Simulation summary

formula & space group & functional & E$_f$ [eV atom⁻¹] \\
\hline
ordered Ge$_{0.75}$Si$_{0.25}$Te & Pm$\bar{3}$m & r²SCAN+rVV10 & 0.05 \\